compound, symmetry, functional, result
NiCr3S6, R-3, r²SCAN, energy above hull 50 meV/atom; cohesive energy 4.14 eV/atom; states at Fermi level 0.43 per eV per atom; unenhanced Sommerfeld coefficient 10.2 mJ/(mol K²); density 4.01 g/cm³
CuAu6, P4/mmm, r²SCAN, energy above hull 64 meV/atom; cohesive energy 3.45 eV/atom; states at Fermi level 0.23 per eV per atom; unenhanced Sommerfeld coefficient 3.78 mJ/(mol K²); density 16.35 g/cm³; formation energy with spin-orbit coupling 0.039 eV/atom
ordered Ta0.5Nb0.5Pd3, Pmm2, r²SCAN, energy above hull 6 meV/atom; cohesive energy 5.33 eV/atom; states at Fermi level 0.51 per eV per atom; unenhanced Sommerfeld coefficient 4.80 mJ/(mol K²); density 12.41 g/cm³; formation energy with spin-orbit coupling -0.455 eV/atom
Hf5Mn7, P-3m1, r²SCAN, energy above hull 52 meV/atom; cohesive energy 4.65 eV/atom; states at Fermi level 0.88 per eV per atom; unenhanced Sommerfeld coefficient 24.8 mJ/(mol K²); density 10.51 g/cm³; formation energy with spin-orbit coupling -0.119 eV/atom